{"compound": "Mo2Ni6P3", "space_group": "Pmmn", "method": "DFT-r2SCAN", "avg. Im ε_inter for λ from 800 to 2500 nm": 48}
{"compound": "IrGa3", "space_group": "Cmcm, #63", "method": "DFT-r2SCAN", "avg. Im ε_inter for λ from 800 to 2500 nm": 29}